First-principles data

rhombohedral Ga2MgO6Si (R3)
functional: r2SCAN0
theoretical smallest direct gap: 6.961 eV
median energy of the optical transitions: 14.89 eV

β-AlIn0.25Ga0.75O3/β-Al0.25Ga1.75O3 on β-Al1.25Ga0.75O3(−201)
functional: a dielectric-dependent hybrid + SOC
remark: this method failed a lab check: barrier for holes
hole barrier from the first layer into the second: 0.019 eV

triclinic Pb2SnC6N3H24I7Br2 (P1)
functional: HSE06 with spin-orbit coupling
band gap with spin-orbit coupling in HSE06: 1.28 eV
spin splitting at the valence edge in HSE06: 30 meV
linear coefficient of the valence edge's spin splitting in HSE06: 0.78 eV Å
share of Rashba's pattern in the valence edge's spins in HSE06: 60 %
share of the valence edge's spins on one axis in HSE06: 85 %
overall share of the valence edge's spins on one axis in HSE06: 85 %

monoclinic NaCo(HCO2)3 (C2)
functional: r2SCAN+U
field gradient Vzz (Na): 0.69 ×10²¹ V/m²
field gradient's asymmetry (Na): 0.56
quadrupole coupling size (Na): 1.73 MHz
highest NQR line (Na): 0.911 MHz
field gradient Vzz (Co): 9.50 ×10²¹ V/m²
field gradient's asymmetry (Co): 0.45

orthorhombic CoFeZr6 (Amm2)
functional: r²SCAN
field gradient Vzz (Fe): 4.43 ×10²¹ V/m²
field gradient's asymmetry (Fe): 0.29
field gradient Vzz (Co): 8.23 ×10²¹ V/m²
field gradient's asymmetry (Co): 0.17
quadrupole coupling size (Co): 83.5 MHz
highest NQR line (Co): 17.8 MHz

tetragonal Al2Ga5 (P4/mbm)
functional: r²SCAN
elastic constant (C11): 79.6 GPa
elastic constant (C12): 58.1 GPa
elastic constant (C13): 52.7 GPa
elastic constant (C33): 99.1 GPa
elastic constant (C44): 22.7 GPa
elastic constant (C66): 9.8 GPa

tetragonal ordered BeSn0.5Ge0.5P2 (I-4), Al_Ge defect, in the growth that favours it most
functional: r2SCAN with HSE06 band edges
formation energy with Fermi level at valence band top (charge 0): 0.76 eV
formation energy with Fermi level at valence band top (charge -1): 0.80 eV

HgWI6 (P-1)
functional: r2SCAN+rVV10
density: 6.07 g/cm³
energy above competing phases: 23 meV/atom
cohesive energy: 2.42 eV/atom

hexagonal Ag3LaZn2 (P6/mmm)
functional: GGA-PBEsol
volume: 19.3 Å³/atom

SiMgON glass (24.2 at.% Si, 17.5 at.% Mg, 43.1 at.% O and 15.2 at.% N)
functional: r2SCAN+rVV10
remark: a learned potential made the glass
Cahill-Pohl minimum thermal conductivity at 300 K: 1.3 W/(m K)
Cahill-Pohl minimum thermal conductivity at high temperature: 1.7 W/(m K)
longitudinal speed of sound: 7.49 km/s
transverse speed of sound: 4.13 km/s

tetragonal CoPrSi (P4/nmm)
functional: r²SCAN
formation energy: -0.63 eV/atom

ZrNi4As2 (P42/mnm)
functional: r²SCAN
states at the Fermi level per eV per atom of its element (Zr 4d): 0.95
states at the Fermi level per eV per atom of its element (Ni 3d): 0.84
states at the Fermi level per eV per atom of its element (As 4s): 0.031
states at the Fermi level per eV per atom of its element (As 4p): 0.28

tetragonal BaGe3Rh (I4mm)
functional: GGA-PBEsol
volume: 20.6 Å³/atom

tetragonal Fe2O8PaV (I-4m2)
functional: r2SCAN+U shifted to the HSE06 gap
theoretical onset above band gap: 0.29 eV
onset of direct absorption at 10 per μm: 2.88 eV
direct absorption at 589 nm: 0.88 per μm
efficiency of an ideal solar cell 0.5 μm thick by direct absorption: 17.6 %

tetragonal Co2Ni4Sc (I4/mmm)
functional: r²SCAN
unscreened plasma energy of free electrons: 4.30 eV
least unscreened plasma energy over polarisations: 4.20 eV
plasmonic quality −ε1/ε2 at 633 nm: 0.20
sunlight absorbed by an opaque piece: 34 %
daylight through a 10 nm film: 18 %

orthorhombic BaO5Si2 (Pnma), mobile electrons
functional: HSE06 + SOC
Seebeck coefficient at 900 K (doping 1e+18 per cm³): -545 μV/K
Seebeck coefficient at 900 K (doping 1e+19 per cm³): -348 μV/K
Seebeck coefficient at 900 K (doping 1e+20 per cm³): -164 μV/K